AsW (space group I41md) / GGA-PBEsol / unit cell volume (8 atoms) 128.3 Å³
BiF6Fe (space group R-3) / r2SCAN+U / volume of the unit cell (hexagonal axes, Z = 3) 364.8 Å³
potassium metal (space group Im-3m) / PET-MAD-S 1.6 (machine-learned potential) / volume of the unit cell 150.8 Å³ / number of atoms in the cell 2 / volume per atom 75.40 Å³
C2GeV4 (space group Cmcm) / r2SCAN meta-GGA / cell volume 312.2 Å³ / number of formula units Z 4
Ba3Ge2S8Sr (space group Pm) / r2SCAN meta-GGA / cell volume 384.7 Å³ / number of atoms in the cell 14
Pt2RhIn (space group I-4m2) / r2SCAN meta-GGA / volume of the conventional unit cell 127.4 Å³ / number of formula units Z 2
CoPtSi4Ti2 (space group Pm) / GGA-PBEsol / cell volume (Z = 1) 111.5 Å³
AsCl5Cs2 (space group I4mm) / r2SCAN+rVV10 / unit-cell volume 531.8 Å³ / number of formula units Z 2
CdZrSn5O13 (space group C2/m) / HSE06 hybrid DFT / cell volume 999.2 Å³ / number of formula units Z 4
tetragonal MoO6Sr2Zn / SevenNet-0 (machine-learned potential) / cell volume 258.7 Å³ / number of formula units Z 2
Hg6S5Se (space group C222) / r2SCAN meta-GGA / unit cell volume 638.4 Å³ / number of atoms in the cell 24
HfCo2B2 (space group I4/mmm) / SevenNet-0 (machine-learned potential) / volume of the conventional unit cell 102.0 Å³ / number of atoms in the cell 10 / volume per atom 10.20 Å³